DFT results

With the study of a defect (r2SCAN, against HSE06's band edges), we obtain for an interstitial iron atom in ZrBi2O5 in Pnma a defect formation energy at mid-gap under the most favorable growth conditions of 1.68 eV and an energy to form the interstitial from its elemental reservoir at a mid-gap Fermi level of 0.67 eV.
Calculations on As on Se's site in Ag2Ga2SeS3 in C2 with the study of a defect (r2SCAN, against HSE06's band edges) yield a defect formation energy at mid-gap under the most favorable growth conditions of 0.95 eV and a defect formation energy E_f (most stable site, EF at mid-gap, growth conditions favoring the defect) of 0.95 eV.